DFT results

A15 Mo$_3$Ge (Pm$\bar{3}$n) | r2SCAN | imaginary part of the interband dielectric function at 0.5 eV 78 | imaginary part of the interband dielectric function at 0.75 eV 37 | imaginary part of the interband dielectric function at 1 eV 37 | imaginary part of the interband dielectric function at 1.25 eV 24 | imaginary part of the interband dielectric function at 1.5 eV 26 | imaginary part of the interband dielectric function at 2 eV 31